Formula, Symmetry, Functional, Result
SrCuNi2F8, Cmmm, MACE-MPA-0 (machine-learned potential), volume of the conventional unit cell (24 atoms) 333.4 Å³; volume per atom 13.89 Å³
Mn8Al9Ge7, P4mm, DFT-r2SCAN, unit cell volume 355.9 Å³; number of formula units Z 1
Ge11Si2Sn, #160, DFT-r2SCAN, unit cell volume (hexagonal axes) 975.1 Å³; number of formula units Z 3
IrNi, #166, DFT (LDA), "conventional cell volume (hexagonal axes, 6 atoms) 73.53 Å³"
HHfIr, #63, DFT-r2SCAN, cell volume V (12 atoms) 154.0 Å³; volume per atom 12.83 Å³
O10Ru2Ta3, #136, DFT-r2SCAN, cell volume (Z = 2) 339.3 Å³
chalcopyrite BeSb2Si, #122, HSEsol, volume of the conventional unit cell (Z = 4) 381.4 Å³
MoO7V2, #8, r2SCAN+U+rVV10, unit cell volume 715.8 Å³; number of atoms in the cell 60
Ag2V2O7, P-1, r2SCAN+U, conventional cell volume (22 atoms) 308.9 Å³
La5AlSi2O13, P21/m, DFT-r2SCAN, unit cell volume 596.0 Å³; number of formula units Z 2
Ca2Mg4NiS7, R-3m, DFT-r2SCAN, volume of the unit cell (hexagonal axes) 780.8 Å³; number of atoms in the cell 42; volume per atom 18.59 Å³
Ca4ZrTi3Si4O20, P-1, DFT-r2SCAN, conventional cell volume 377.9 Å³; number of atoms in the cell 32